| compound | symmetry | method | bandgap calculated with spin–orbit coupling (SOC) [eV] |
|---|---|---|---|
| Ca1 La1 Pt4 Sn2 | P-6m2 | r2SCAN | 0.00 |
| Ba1 In2 Sb4 Sr2 | C2/m | HSE06 | 0.00 |
| Ag1 O6 Ru1 Ta1 | P312 | r2SCAN | 0.00 |
| TiTa3Nb | C2/m | r2SCAN | 0.00 |
| Ba1 Mg2 Sn4 | Immm | r2SCAN | 0.00 |
| Mo1 Ta2 V1 | Fm-3m | r2SCAN | 0.00 |